We ran r2SCAN on ZrMoP in P-62m, No. 189 and found that its cell volume is 143.6 Å³, its number of atoms in the cell is 9 and its volume per atom is 15.96 Å³.
When Ca₂Pd₃Pt₃Al₄ in Cmmm, No. 65 is calculated with HSE06, the unit cell volume is 425.0 Å³, the number of atoms in the cell is 24 and the volume per atom is 17.71 Å³.
We ran PET-OMat-S (machine-learned potential) on ordered Sc₀.₅In₀.₅N in Pmm2, No. 25 and found that its conventional cell volume (12 atoms) is 147.5 Å³.
We ran PET-OMAD-S (machine-learned potential) on MgCd2Te3 in P3m1 and found that its unit-cell volume is 203.6 Å³, its number of formula units Z is 1 and its volume per atom is 33.94 Å³.